According to PBEsol, ReFe2Si3 [No. 65] has a conventional cell volume (12 atoms) of 168.6 Å³.
At the r2SCAN level, Li13Sn5 [No. 164] shows a conventional cell volume of 323.8 Å³ and a number of atoms in the cell of 18.
At the PET-MAD-S 1.6 (machine-learned potential) level, Ga4Al4As7Sb [Pm] shows a conventional cell volume of 377.3 Å³ and a number of atoms in the cell of 16.
At the r2SCAN+rVV10 level, MgMnVSe3 [No. 156] shows a conventional cell volume (Z = 1) of 117.1 Å³ and a volume per atom of 19.52 Å³.
According to PBEsol, IrPtNi3Al5 [No. 99] has a conventional cell volume of 126.0 Å³, a number of atoms in the cell of 10 and a volume per atom of 12.60 Å³.
At the HSE06 level, MgHgSn2P4 [I-4] shows a conventional cell volume of 401.6 Å³, a number of formula units Z of 2 and a volume per atom of 25.10 Å³.
At the WC level, Sc5Zn4Al [No. 123] shows a conventional cell volume of 181.6 Å³ and a number of formula units Z of 1.
According to PBEsol, YCo2Al2 [No. 139] has a conventional cell volume of 155.8 Å³, a number of formula units Z of 2 and a volume per atom of 15.58 Å³.
According to rev-vdW-DF2, WTaSSe3 [No. 156] has a conventional cell volume of 123.9 Å³, a number of atoms in the cell of 6 and a volume per atom of 20.64 Å³.
At the r2SCAN level, Co6Be5Si [Cmmm] shows a conventional cell volume of 210.7 Å³, a number of formula units Z of 2 and a volume per atom of 8.780 Å³.
According to optB88-vdW, Li4Rh2AlGa [No. 115] has a conventional cell volume of 106.9 Å³ and a number of formula units Z of 1.
At the PBEsol level, HfGe [No. 225] shows a conventional cell volume of 154.8 Å³ and a number of atoms in the cell of 8.
According to r2SCAN, Sr2MgSbO6 [Fm-3m] has a conventional cell volume of 510.4 Å³ and a number of atoms in the cell of 40.
According to PBE, Ga2BAsSb2 [Imm2] has a conventional cell volume of 286.5 Å³, a number of formula units Z of 2 and a volume per atom of 23.87 Å³.
At the PBEsol level, La2Au2Al [No. 127] shows a conventional cell volume (Z = 2) of 248.4 Å³.
According to r2SCAN+rVV10, CaMgSnS4 [Pnma] has a conventional cell volume (Z = 4) of 673.7 Å³ and a volume per atom of 24.06 Å³.
At the PET-OMat-S (machine-learned potential) level, Sc3FeC4 [No. 71] shows a conventional cell volume of 179.2 Å³ and a number of atoms in the cell of 16.
According to PBE, TiMo [Cmmm] has a conventional cell volume of 63.83 Å³ and a number of formula units Z of 2.
At the PBEsol level, RbMgBiCl6 [No. 149] shows a conventional cell volume of 285.2 Å³ and a number of atoms in the cell of 9.
At the PBE level, YRhP [No. 194] shows a conventional cell volume (6 atoms) of 112.3 Å³.
According to r2SCAN+rVV10, Ba3Zr2S7 [C2/m] has a conventional cell volume (48 atoms) of 1273 Å³.
At the vdW-DF3-opt2 level, platinum disulphide (PtS2) [No. 14] shows a conventional cell volume of 116.0 Å³, a number of atoms in the cell of 6 and a volume per atom of 19.33 Å³.
According to MEAM (force field), FeCoNi [No. 62] has a conventional cell volume of 136.5 Å³, a number of formula units Z of 4 and a volume per atom of 11.38 Å³.
According to PBEsol, SnSi5 [No. 12] has a conventional cell volume of 531.0 Å³, a number of formula units Z of 4 and a volume per atom of 22.13 Å³.
At the r2SCAN+U level, Mg3WO6 [No. 7] shows a conventional cell volume of 204.2 Å³ and a number of formula units Z of 2.
According to PET-OMat-S+D3(BJ) (machine-learned potential), NaBiO2 [No. 194] has a conventional cell volume of 151.6 Å³ and a number of formula units Z of 2.
At the r2SCAN level, RbKTeSe2 [No. 8] shows a conventional cell volume (10 atoms) of 338.8 Å³ and a volume per atom of 33.88 Å³.
At the r2SCAN+rVV10 level, AgPN2 [No. 122] shows a conventional cell volume (16 atoms) of 175.0 Å³.
At the PBEsol level, Ba2SnGeO6 [P4/mmm] shows a conventional cell volume of 130.6 Å³ and a number of formula units Z of 1.
At the r2SCAN level, Ca2InGe [No. 38] shows a conventional cell volume (8 atoms) of 222.6 Å³ and a volume per atom of 27.83 Å³.
At the PBEsol level, K2NiF4-type dibarium stannate shows a conventional cell volume (14 atoms) of 227.0 Å³.
At the r2SCAN level, Hf4NbN4 [No. 87] shows a conventional cell volume of 226.1 Å³ and a number of atoms in the cell of 18.